Simulation summary

crystal, symmetry, theory, result
TiAuZn4, #191, r²SCAN, unit cell volume (Z = 1) 89.70 Å³
K2La2S3, R-3m, r2SCAN+rVV10, "unit cell volume (hexagonal axes, Z = 3) 685.4 Å³"
CaLaAlSiO6, #216, r²SCAN, unit cell volume 402.8 Å³; number of atoms in the cell 40
NbSiSb, #129, r²SCAN, unit cell volume (Z = 2) 109.9 Å³
MgCu2SiS3Se, #8, PBEsol+U, unit cell volume (Z = 2) 305.6 Å³; volume per atom 19.10 Å³
K2MgSb, #63, r²SCAN, unit cell volume (Z = 4) 604.8 Å³
TaAgGe2, #129, r²SCAN, unit cell volume (8 atoms) 133.9 Å³
C14H4Te12, #2, r2SCAN+D3(BJ), unit cell volume (30 atoms) 626.2 Å³
CaSnF6, P312, GGA-PBEsol, unit cell volume 123.6 Å³; number of formula units Z 1
Na2SrSnO4, #187, GGA-PBE, unit cell volume 132.4 Å³; number of atoms in the cell 8
MgZnIn4Se8, R3m, r²SCAN, unit cell volume (hexagonal axes) 1075 Å³; number of atoms in the cell 42
chalcopyrite lithium aluminum ditelluride, -, GGA-PBEsol, unit cell volume 472.6 Å³; number of atoms in the cell 16
NbVO4, #31, HISS, unit cell volume 147.0 Å³; number of formula units Z 2; volume per atom 12.25 Å³
Cu4SnTe4, #121, GGA-PBEsol, unit cell volume 430.1 Å³; number of formula units Z 2
LaSc2N3, #164, r²SCAN, unit cell volume (Z = 1) 81.30 Å³
AgCu4ZnO8, #119, r²SCAN, unit cell volume 295.7 Å³; number of atoms in the cell 28